Simulation summary

Task: estimate the r2SCAN+rVV10 shifted to the HSE06 gap result for Rb2AgCl3 (space group Pnma, #62).
Answer: a-axis refractive index at 589 nm 1.69, index of refraction for b-polarized light (589 nm) 1.71 and real part of the refractive index for E ∥ c at 589 nm 1.69

Q: What does HSE06 hybrid DFT give for a hydrogen interstitial defect in HgCd2Se2S (space group Cmc21, #36)?
A: The (+1/0) thermodynamic transition level above the valence band edge is 1.20 eV and the donor ionization energy (+1/0) is 0.00 eV.

Q: What does r2SCAN+rVV10 give for the (111) surface of CuGeON (space group Pmc21) (remark: may be polar)?
A: The E_surf is 1.51 J m⁻².

Task: estimate the r2SCAN meta-GGA result for Sr2NF (space group Fd-3m).
Answer: maximum phonon frequency 480 cm-1, zone-center wavenumber νLO of the highest longitudinal mode 479 cm-1, average phonon frequency 195 cm-1, θD (from mean phonon frequency) 375 K, largest phonon DOS gap 45 cm-1 and phonon zero-point energy EZP 36.3 meV/atom